First-principles data

- O3-NaTiS2 (R-3m), (11-20) surface, 6.9 Å film: BEEF-vdW calculated band-gap energy 0.00 eV
- CaNa3B5O10 (P-1): r²SCAN E_g (r2SCAN, no SOC) 5.08 eV
- Bi2Sr2O5 (P21/m): r²SCAN (remark: without LO-TO splitting) maximum zone-center phonon frequency (no LO-TO splitting) 652 cm⁻¹
- CuCo2La2 (Immm): r²SCAN resistivity–mean free path product along the worst axis 34.0 ×10⁻¹⁶ Ω m²
- Rh9W2Mg (P4/mmm): r²SCAN nearest-neighbour W–Rh distance 2.61 Å, minimum Rh–Rh interatomic distance 2.68 Å, nearest-neighbour Mg–Rh distance 2.72 Å
- Sr2YFeO5 (Cmc21): r2SCAN+U rms displacement of Fe along the a axis at 298 K 0.064 Å, root-mean-square displacement of iron atoms along b at 298 K 0.071 Å, rms displacement of Fe along c at 298 K 0.083 Å, rms displacement of O along the a axis at 298 K 0.082 Å, root-mean-square displacement of oxygen atoms along b at 298 K 0.086 Å, rms displacement of O along c at 298 K 0.097 Å
- Zn2CuMn (P4/mmm): r²SCAN reflectivity at 450 nm 55 %, reflectivity at 550 nm 57 %, reflectivity at 633 nm 65 %, reflectivity at 650 nm 67 %
- AlRh4Mn3 (Pmmm): r²SCAN largest on-site spin moment (sphere-integrated) 3.88 Bohr magnetons